DFT results

Crystal	Space group	Method	Remark	Result
AgCuZnSiSe₄	I4̄, No. 82	PET-OMat-S (machine-learned potential)	-	cell volume (Z = 2) 373.2 Å³; volume per atom 23.33 Å³
Cs₂NbPb₂Sn₃	Cmcm, No. 63	r²SCAN	-	cell volume (Z = 4) 1434 Å³
BeAl2C2	P63/mmc	PBE	-	cell volume (Z = 2) 102.6 Å³
CaFeRhP₂	C2, No. 5	r²SCAN	-	cell volume 449.2 Å³; number of formula units Z 6
Zr2ScPt3Pd3In3	Imm2	MACE-MPA-0 (machine-learned potential)	-	cell volume 437.4 Å³; number of atoms in the cell 24
HfZrSi2	P21/m	PET-MAD-S 1.6 (machine-learned potential)	-	cell volume 138.5 Å³; number of formula units Z 2
LuZr₂B₂	P6₃/mmc, No. 194	r²SCAN	-	cell volume 165.1 Å³; number of atoms in the cell 10
TaWS₄	P6̄m2, No. 187	r²SCAN+D3(BJ)	-	cell volume 112.1 Å³; number of atoms in the cell 6
SnFBr	C2/m	rVV10	-	cell volume (12 atoms) 271.9 Å³
InGa₂PBi₂	I4̄m2, No. 119	r²SCAN	-	cell volume (Z = 2) 355.3 Å³
Pt₃Cu₂Al	Cmmm, No. 65	EAM (force field)	doubtful: it relaxed to a cell whose proportions differ from the given one's by over 8%	cell volume (Z = 4) 325.6 Å³
Ag₃Co(CN)₆	P3̄1m, No. 162	r²SCAN	-	cell volume (16 atoms) 284.6 Å³; volume per atom 17.79 Å³
Nb₃RuCN₃	Pm, No. 6	PBEsol	-	cell volume (Z = 1) 84.31 Å³; volume per atom 10.54 Å³
WIr₂In	P4/mmm, No. 123	LDA	-	cell volume (4 atoms) 61.17 Å³
ZrPd12Al3	P4/mmm	r²SCAN	-	cell volume (16 atoms) 238.2 Å³; volume per atom 14.89 Å³
Ba2PtAgN	P4/mmm	SevenNet-0 (machine-learned potential)	-	cell volume (Z = 1) 142.0 Å³
ordered Ba₀.₇₅Sr₀.₂₅Zr₀.₅Hf₀.₅O₃	I4mm, No. 107	PBEsol	-	cell volume (40 atoms) 574.4 Å³; volume per atom 14.36 Å³
Rh₃Al₅	P6̄m2, No. 187	BEEF-vdW	-	cell volume (8 atoms) 120.0 Å³
Na2ZnSe2	Ibam	r²SCAN	-	cell volume 471.8 Å³; number of formula units Z 4
NiTe₂O₅	Pbcn, No. 60	r²SCAN+U	-	cell volume 460.5 Å³; number of atoms in the cell 32; volume per atom 14.39 Å³
InGaAl2PN3	Pm	MACE-MPA-0 (machine-learned potential)	-	cell volume 124.6 Å³; number of formula units Z 1
TmFe4Al8	I4/mmm	r²SCAN	-	cell volume (26 atoms) 374.4 Å³; volume per atom 14.40 Å³
ordered Sr₀.₅Ca₀.₅Ru₂P₂	Cmmm, No. 65	LDA	-	cell volume (20 atoms) 321.6 Å³
Ba₄BiI₅	Immm, No. 71	PBEsol	-	cell volume 942.0 Å³; number of atoms in the cell 20
CuZn2Al6	P-62m	PBEsol	-	cell volume 137.1 Å³; number of formula units Z 1
CuCr₂O₄	Fd3̄m, No. 227	PBE	-	cell volume (56 atoms) 580.2 Å³
ScNi4Co	F-43m	PBEsol	-	cell volume 288.4 Å³; number of atoms in the cell 24; volume per atom 12.01 Å³
Na₂TiWO₆	P31c, No. 159	HSE06	-	cell volume 247.2 Å³; number of atoms in the cell 20
Ni₄SiB	P2₁/m, No. 11	r²SCAN	-	cell volume (12 atoms) 117.8 Å³; volume per atom 9.820 Å³
Hf4ZnC3	R-3m	PBE	-	cell volume (hexagonal axes, Z = 3) 347.8 Å³
In₄P₂AsSb	P4̄m2, No. 115	PBE	-	cell volume 236.6 Å³; number of formula units Z 1
Mg2NiAl	P63/mmc	PBEsol	-	cell volume (8 atoms) 131.8 Å³; volume per atom 16.47 Å³